Compound & Space group & Case & Theory & Remark & b-axis lattice thermal conductivity at 300 K (BTE, r2SCAN) with the atomic mass of one element changed [W/mK] & Phonon thermal conductivity in the c direction at 300 K from the BTE with r2SCAN force constants and one element assigned a different mass [W/mK] \\
\hline
Hg3CdTe4 & P-43m & temperature: 300, mass of: Cd, mass: 200.6 & Boltzmann equation in r2SCAN+rVV10, with Cd's mass set to 200.6 & without scattering by electrons & 0.67 & 0.67 \\